Simulation summary

We ran r2SCAN on Y3Tl on amorphous ZrO2 (remark: a learned potential made the glass; this method failed a lab check: effective work function on HfO₂) and found that its effective work function of the metal on the dielectric is 3.584 eV.

We ran r2SCAN on CrY/ZrO$_{2}$ (remark: a learned potential made the glass; this method failed a lab check: effective work function on HfO₂) and found that its effective work function of the metal on the dielectric is 3.57 eV.

When crystalline W$_{3}$HfN$_{4}$/ZrO$_{2}$ is calculated with r2SCAN (remark: a learned potential made the glass; this method failed its lab check), the effective work function of the metal on the dielectric is 4.220 eV.

We ran r2SCAN on Sc$_{3}$Pb/HfO$_{2}$ (remark: a learned potential made the glass; this method failed a lab check: effective work function on HfO₂) and found that its effective work function of the metal on the dielectric is 3.273 eV.

When Cd$_{3}$Ru/SiO$_{2}$ is calculated with r2SCAN (remark: a learned potential made the glass), the effective work function of the metal on the dielectric is 3.70 eV, the work function of the separated electrode is 3.89 eV and the work of adhesion W$_{ad}$ for rigid separation is 0.110 J/m².

When crystalline Pt$_{3}$Ir/ZrO$_{2}$, interfacial oxygen 2 nm⁻² is calculated with r2SCAN (remark: a learned potential made the glass; this method failed its lab check), the effective work function of the metal on the dielectric is 5.401 eV.

When Ru$_{3}$Tc/HfO$_{2}$ is calculated with r2SCAN (remark: a learned potential made the glass; this method failed a lab check: effective work function on HfO₂), the effective work function of the metal on the dielectric is 4.34 eV.

We ran r2SCAN on crystalline Nb$_{3}$Ni/HfO$_{2}$, interfacial oxygen 4.5 nm⁻² (remark: a learned potential made the glass; this method failed its lab check) and found that its effective work function of the metal on the dielectric is 3.875 eV.

We ran r2SCAN on crystalline AgRh on amorphous HfO2 (remark: a learned potential made the glass; this method failed its lab check) and found that its effective work function of the metal on the dielectric is 4.855 eV.